crystal  space group  theory  result
LuAgZnP<sub>2</sub>  P3m1  DFT-PBEsol  cell volume (5 atoms) 90.52 Å³
SrPtSb<sub>2</sub>O<sub>6</sub>  R3  DFT-PBEsol  cell volume (hexagonal axes) 455.0 Å³; number of formula units Z 3
double perovskite La<sub>2</sub>CrFeO<sub>6</sub>  R-3  DFT-PBEsol  cell volume (hexagonal axes) 347.8 Å³; number of atoms in the cell 30
Pr2MgO4  I4/mmm  DFT-r2SCAN  cell volume 200.6 Å³; number of formula units Z 2
AgAlS2  P63/mmc  DFT-r2SCAN  cell volume (8 atoms) 157.2 Å³
rhombohedral BiI<sub>3</sub>  -  PET-OMAD-S+D3(BJ) (machine-learned potential)  cell volume (hexagonal axes, 24 atoms) 904.3 Å³
Sr<sub>2</sub>Ag<sub>5</sub>Sn<sub>3</sub>  Ibam  DFT-r2SCAN  cell volume (40 atoms) 996.4 Å³
MoB  Pnma  SCAN+rVV10  cell volume (Z = 4) 82.28 Å³; volume per atom 10.29 Å³